Within PET-OMat-S (machine-learned potential), the (110) surface of AlCuTe2 in I-42d (4.3 Å thick) is found to have a surface energy of 0.28 J/m².
Within r2SCAN+rVV10, the (110) surface of AlTl3F6 in C2/m is found to have a surface energy of 0.37 J/m².
Within r2SCAN meta-GGA, the (101) surface of Ni2SrAs2 in I4/mmm (nonmagnetic calculation) is found to have a surface energy of 0.79 J/m².
The (100) surface of PdPtSi in I-4m2 (8.1 Å thick) was studied in DFT (PBEsol), where its surface energy equals 1.53 J/m².
The (11-20) surface of Nb2C in P-3m1 (4.7 Å thick) was studied in SevenNet-l3i5 (machine-learned potential), where its surface energy equals 2.70 J/m².
Within DFT (PBEsol), the (11-20) surface of ordered Ta0.5Nb0.5N in P-6m2 (4.4 Å thick) is found to have a surface energy of 2.83 J/m².
Within r2SCAN meta-GGA, the (111) surface of LaMg2Si2 in P4/mmm is found to have a surface energy of 0.97 J/m².
Within r2SCAN meta-GGA, the (113) surface of MoTiB2 in Amm2 is found to have a surface energy of 3.53 J/m².
Within DFT-LDA, the (100) surface of marcasite-type FeSe2 in Pnnm (9.4 Å film) (remark: doubtful) is found to have a surface energy of 1.94 J/m².
Within r2SCAN meta-GGA, the (001) surface of NiS2 in Pnnm is found to have a surface energy of 0.74 J/m².
The (001) surface of FeSi-type OsSi in P213 (7.1 Å film) was studied in PET-OMat-S (machine-learned potential), where its surface energy equals 2.53 J/m².
The (0001) surface of Sr2CuO2Br in R-3m was studied in r2SCAN+rVV10 (remark: may be polar), where its surface energy equals 1.53 J/m².